formula, symmetry, case, theory, result, lab value
InLu3C6N12, #146, -, r2SCAN, static relative permittivity 8.6, -
rubidium plutonium iodide Rb6PuI8, #148, -, r2SCAN+U, magnetisation μ0M 0.096 T, -
hcp Ir, -, (11-20) in-plane biaxial strain of +2.4%, r2SCAN, lowest Γ-point phonon frequency excluding acoustic modes (imaginary reported as negative) 108.5 cm^-1, -
K, #229, -, r2SCAN+D4, isotropic shear modulus 1.30 GPa; polycrystalline Young's modulus E 3.47 GPa; polycrystalline Poisson's ratio ν 0.336; elastic stiffness c11 4.1 GPa; elastic stiffness c12 3.2 GPa; elastic stiffness c13 3.2 GPa, "shear modulus = 1.3 GPa (bcc), Young's modulus = 3.6 GPa (bcc), Poisson's ratio = 0.35 (bcc, polycrystal, derived from measured elastic moduli), C11 = 3.69 GPa (single crystal, 298 K), C12 = 3.1 GPa (cubic, single crystal, 298 K, adiabatic)"